We ran DFT (r2SCAN) on Mo4MnSiB2 [I4/mcm] and found that its electrons per atom (filled shells, B 2p) is 2.5 and its band centre from the Fermi level (filled shells, B 2p) is -4.43 eV. When HfZrCSb [P-3m1] is calculated with DFT (r2SCAN), the electrons per atom (filled shells, Hf 5d) is 3.0, the electrons per atom (filled shells, Zr 4d) is 3.0, the band centre from the Fermi level (filled shells, Zr 4d) is -2.87 eV, the electrons per atom (filled shells, C 2p) is 3.3, the band centre from the Fermi level (filled shells, C 2p) is -3.53 eV and the electrons per atom (filled shells, Sb 5s) is 1.6. We ran r²SCAN+U+rVV10 on CsCrVI6 [P312] and found that its electrons per atom (filled shells, I 5p) is 5.4 and its band centre from the valence band top (filled shells, I 5p) is -2.25 eV. When Ag4Zn15Al [P4/mmm] is calculated with DFT (r2SCAN), the electrons per atom (filled shells, Ag 4d) is 9.8, the band centre from the Fermi level (filled shells, Ag 4d) is -5.78 eV, the electrons per atom (filled shells, Zn 3d) is 10, the band centre from the Fermi level (filled shells, Zn 3d) is -8.02 eV, the electrons per atom (filled shells, Al 3p) is 3.4 and the band centre from the Fermi level (filled shells, Al 3p) is -4.31 eV. We ran DFT (r2SCAN) on SrPdAl [Pnma] and found that its electrons per atom (filled shells, Pd 4d) is 9.5, its band centre from the Fermi level (filled shells, Pd 4d) is -3.29 eV, its electrons per atom (filled shells, Al 3p) is 2.4 and its band centre from the Fermi level (filled shells, Al 3p) is -2.29 eV. When Cs3In3(PO4)4 [C2/c] is calculated with DFT (r2SCAN), the electrons per atom (filled shells, P 3p) is 1.1, the band centre from the valence band top (filled shells, P 3p) is -4.75 eV, the electrons per atom (filled shells, O 2p) is 5.0 and the band centre from the valence band top (filled shells, O 2p) is -2.51 eV. We ran DFT (r2SCAN) on LaMgPt2Zn2 [P-3m1] and found that its electrons per atom (filled shells, Zn 3d) is 10 and its band centre from the Fermi level (filled shells, Zn 3d) is -7.47 eV. We ran DFT (r2SCAN) on Ti6Mn5Si [Pmmn] and found that its electrons per atom (filled shells, Ti 3d) is 3.0, its band centre from the Fermi level (filled shells, Ti 3d) is -1.78 eV, its electrons per atom (filled shells, Mn 3d) is 5.9, its band centre from the Fermi level (filled shells, Mn 3d) is -1.68 eV, its electrons per atom (filled shells, Si 3p) is 3.3 and its band centre from the Fermi level (filled shells, Si 3p) is -3.47 eV. When CsMn(SCN)3 [P2_1/c] is calculated with DFT (r2SCAN), the electrons per atom (filled shells, Cs 5p) is 6.0, the band centre from the valence band top (filled shells, Cs 5p) is -8.10 eV, the electrons per atom (filled shells, Mn 3d) is 5.2, the band centre from the valence band top (filled shells, Mn 3d) is -2.30 eV, the electrons per atom (filled shells, C 2p) is 2.1 and the band centre from the valence band top (filled shells, C 2p) is -4.96 eV. We ran r²SCAN+U on K2Fe(SO4)2·6H2O [P2_1/c] and found that its electrons per atom (filled shells, S 3p) is 1.2, its band centre from the valence band top (filled shells, S 3p) is -7.59 eV, its electrons per atom (filled shells, O 2p) is 5.0 and its band centre from the valence band top (filled shells, O 2p) is -4.97 eV. We ran DFT (r2SCAN) on Ca2LaZn2In2 [R-3m] and found that its electrons per atom (filled shells, In 5s) is 1.4, its band centre from the Fermi level (filled shells, In 5s) is -5.79 eV, its electrons per atom (filled shells, In 5p) is 3.4 and its band centre from the Fermi level (filled shells, In 5p) is -1.77 eV. When Tl2GdP2S7 [C2/m] is calculated with r²SCAN+rVV10, the electrons per atom (filled shells, P 3p) is 2.9, the electrons per atom (filled shells, S 3p) is 4.5 and the band centre from the valence band top (filled shells, S 3p) is -2.26 eV.